Computed values

[PBEsol] ScPb2TaO6 (P4/mmm): unit cell volume = 133.2 Å³, number of formula units Z = 1
[PBEsol+D3] zinc-blende GaSb (F-43m): unit cell volume = 224.5 Å³, number of atoms in the cell = 8, volume per atom = 28.07 Å³
[PBE] SiGe (Cm): unit cell volume = 441.9 Å³, number of formula units Z = 10
[vdW-DF2] Al4GaIn3Sb7As (No. 6): unit cell volume = 546.5 Å³, number of atoms in the cell = 16, volume per atom = 34.15 Å³
[r²SCAN] Sn2CsCl5 (No. 140): unit cell volume = 1014 Å³, number of atoms in the cell = 32
[MACE-MPA-0 (machine-learned potential)] Pd2Rh4Sc2B (No. 139): unit cell volume = 264.8 Å³, number of formula units Z = 2
[r²SCAN] FeRuBi2O6 (No. 123): unit cell volume = 121.6 Å³, number of atoms in the cell = 10
[PBE+D3(BJ)] TaSnS3Se (P3m1): unit cell volume (Z = 1) = 128.8 Å³, volume per atom = 21.46 Å³